{"compound": "Mo2TaSe2Te4", "space_group": "P3m1", "system": "keeping the Mo2VSe2Te4 lattice", "method": "DFT (LDA)", "density of states within about 0.2 eV of the Fermi level [states/eV per atom]": 0.427}
{"compound": "Ti3MoGa2", "space_group": "Cmmm", "method": "SevenNet-l3i5 (machine-learned potential)", "bulk modulus [GPa]": 123}
{"compound": "Mn2FeTa6O18", "space_group": "C2/m", "method": "r2SCAN+U", "electron mass (at 2° from [10−1]) [m_e]": 1.1, "electron mass (along b) [m_e]": 3.6, "electron mass (at 22° from the normal to the ab plane) [m_e]": 3.7}
{"compound": "MnFeSi", "space_group": "P3m1", "method": "DFT (r2SCAN)", "colour CIELAB (L*)": 78, "colour CIELAB (a*)": -1, "colour CIELAB (b*)": 0.00, "colour CIELAB (C*)": 1}
{"compound": "Hf15MoO32", "space_group": "Cm", "method": "DFT (r2SCAN)", "remark": "the magnetic order is undecided", "largest atomic moment [μB]": 1.04, "magnetisation [T]": 0.05, "lead of parallel spins over the best other order [meV per magnetic atom]": 0.0}
{"compound": "La2PdZn3Al4", "space_group": "P-4m2", "method": "DFT (r2SCAN)", "unscreened plasma energy of free electrons [eV]": 4.41, "least unscreened plasma energy over polarisations [eV]": 4.10, "lowest plasmon [eV]": 13.03, "plasmonic quality −ε1/ε2 at 633 nm": 0.12, "sunlight absorbed by an opaque piece [%]": 40, "daylight through a 10 nm film [%]": 23}
{"compound": "Ta2AuAl", "space_group": "Pmmm", "method": "DFT (r2SCAN)", "electrons per atom (filled shells, Ta 5d)": 4.1, "band centre from the Fermi level (filled shells, Ta 5d) [eV]": -2.29, "electrons per atom (filled shells, Au 5d)": 9.4, "band centre from the Fermi level (filled shells, Au 5d) [eV]": -5.56, "electrons per atom (filled shells, Al 3p)": 2.4, "band centre from the Fermi level (filled shells, Al 3p) [eV]": -3.58}
{"compound": "CdGaSbTe", "space_group": "Pmn21", "method": "hybrid DFT (HSE06)", "computed band gap [eV]": 1.05}
{"compound": "NaZnBN2", "space_group": "I-4m2", "method": "hybrid DFT (HSE06)", "computed band gap [eV]": 2.62}
{"compound": "ZnInGa2AsS4", "space_group": "P1", "method": "r2SCAN+rVV10", "formation energy [eV per atom]": -0.74}
{"compound": "Li2AgPuBr8", "space_group": "P-1", "method": "r2SCAN+U", "band centre from the valence band top (filled shells, Br 4p) [eV]": -2.03}
{"compound": "D022 NbNi3", "method": "DFT (r2SCAN)", "interband ε2 (3 eV)": 27, "interband ε2 (5 eV)": 8.1}
{"compound": "NbPt2Al3", "space_group": "P4/mmm", "method": "DFT-PBEsol", "lowest optical phonon at the zone centre (negative if imaginary) [cm⁻¹]": 53.52}
{"compound": "alumina with a Tc3Mo metal gate", "method": "r2SCAN with HSE06 band edges", "remark": "a learned potential made the glass; doubtful", "hole barrier [eV]": 4.207}
{"compound": "Ba2PdO4", "space_group": "Cmmm", "method": "HSE12s", "computed band gap [eV]": 2.00}
{"compound": "In5Al2As5Bi2", "space_group": "R3m", "method": "DFT-PBEsol", "bulk modulus [GPa]": 51}